Simulation summary

Al₅Si₁₈C₂₀PN₄ (P1, triclinic) / HSEsol / conventional cell volume 490.6 Å³ / number of atoms in the cell 48
In₅GaP₃As₃ (Cm, monoclinic) / MACE-MPA-0 (machine-learned potential) / unit cell volume (Z = 2) 650.9 Å³
L10 NiFe (P4/mmm, tetragonal) / PET-OMat-S (machine-learned potential) / unit-cell volume (2 atoms) 22.39 Å³
MgYAu4 (F-43m) / r2SCAN meta-GGA / conventional cell volume (24 atoms) 478.4 Å³
MoPtNi₂ (I4̄m2, tetragonal) / r2SCAN+rVV10 / unit cell volume (8 atoms) 101.7 Å³
NaAg₂TeCl₈ (P2/m, monoclinic) / r2SCAN+rVV10 / conventional cell volume 302.6 Å³ / number of formula units Z 1
HfPd (P2₁/m, monoclinic) / MACE-MPA-0 (machine-learned potential) / conventional cell volume 74.64 Å³ / number of formula units Z 2
CaMg₂Bi₂ (P3̄m1, trigonal) / r2SCAN meta-GGA / cell volume V (Z = 1) 150.3 Å³
CsLuCdTe₃ (Cmcm, orthorhombic) / r2SCAN meta-GGA / volume of the conventional unit cell 900.5 Å³ / number of formula units Z 4 / volume per atom 37.52 Å³
CsCl-type RuGa / r2SCAN meta-GGA / conventional cell volume 26.96 Å³ / number of atoms in the cell 2 / volume per atom 13.48 Å³
Hg₂Hf₂Zr₂N₃ (P3̄m1, trigonal) / r2SCAN meta-GGA / unit cell volume 136.3 Å³ / number of atoms in the cell 9 / volume per atom 15.14 Å³
Pd₆Sn₂Ge (P6̄2m, hexagonal) / r2SCAN meta-GGA / cell volume V 147.7 Å³ / number of formula units Z 1 / volume per atom 16.41 Å³